Simulation summary

compound; space group; system; functional; calculated bandgap energy [eV]; measured
hexagonal Ag3MgAlSiO6; P-6c2, no. 188; -; HSE06; 2.58; -
monoclinic Au2CdGeS3Te; Cm, no. 8; -; HSE06; 0.63; -
tetragonal AgGaSiSe4; I-4, no. 82; -; r2SCAN; 2.02; AgGaSiSe4 (orthorhombic): band gap = 2.42 eV (100 K)
monoclinic Cs3Tl2InCl6; C2/m, no. 12; -; HSE06; 3.73; -
AuPdSn; P4/nmm; on the lattice of AuInSn; r2SCAN+SOC; 0.00; -
orthorhombic NbO(PO4); Pnma, no. 62; -; GW (G₀W₀@r2SCAN); 4.30; -
tetragonal KCoO2; P4/nmm, no. 129; -; HSE06; 3.24; -
Ti2CuAl4; R3m; (11-20) surface, 5.6 Å film; HSE06; 0.00; -